Simulation summary

At the r²SCAN level, FeMg6Ge2 (P-62m, No. 189) (biaxial ε_∥ = -3%, (11-20) plane) shows a density of states within about 0.2 eV of the Fermi level of 0.363 states/eV per atom, a spin polarisation near the Fermi level of -15.16 %, a largest spin moment on one atom of 2.666 μB and a mean in-plane stress, positive in tension of -4.410 GPa.
According to vdW-DF-C09, Ba2Al3Sn (Pmm2, No. 25) has a density of states within about 0.2 eV of the Fermi level of 0.536 states/eV per atom.
At the WC level, W2NbIr (P4_2/mmc, No. 131) (in the Ta2NbIr lattice) shows a density of states within about 0.2 eV of the Fermi level of 1.243 states/eV per atom.
At the mBEEF level, the (110) surface of RuPtNi2 (P4/mmm) (11.2 Å film) shows a density of states within about 0.2 eV of the Fermi level of 1.093 states/eV per atom.
At the PBEsol level, W5Mo4 (C2/m, No. 12) shows a density of states within about 0.2 eV of the Fermi level of 0.511 states/eV per atom.
At the LDA level, CaIrAl3 (I4mm, No. 107) shows a density of states within about 0.2 eV of the Fermi level of 0.532 states/eV per atom.
According to BEEF-vdW, Pd3Te2 (Cmcm, No. 63) has a density of states within about 0.2 eV of the Fermi level of 0.606 states/eV per atom.
At the MS0 level, TiMnPdCd (Pmmm) (+0.75% biaxial strain in the (010) plane) (remark: doubtful) shows a density of states within about 0.2 eV of the Fermi level of 0.685 states/eV per atom, a mean Fermi velocity of 3.664 10⁵ m/s, a spin polarisation near the Fermi level of -20.84 % and a largest spin moment on one atom of 3.315 μB.